r2SCAN meta-GGA gives Ca3PdPt8 (space group No. 166) an interband ε2 (0.5 eV) of 80, an interband ε2 (0.75 eV) of 48, an interband ε2 (1 eV) of 47, an interband ε2 (1.25 eV) of 36, an interband ε2 (1.5 eV) of 37 and an interband ε2 (2 eV) of 21. r2SCAN meta-GGA gives L21 UAu2In an interband ε2 (0.5 eV) of 64, an interband ε2 (0.75 eV) of 70, an interband ε2 (1 eV) of 58, an interband ε2 (1.25 eV) of 41, an interband ε2 (1.5 eV) of 31 and an interband ε2 (2 eV) of 14. r2SCAN meta-GGA predicts that YbRh2 (space group No. 227) has an interband ε2 (3 eV) of 12 and an interband ε2 (5 eV) of 5.7. r2SCAN meta-GGA gives Mg3RuZn8 (space group No. 156) an interband ε2 (3 eV) of 20 and an interband ε2 (5 eV) of 5.4.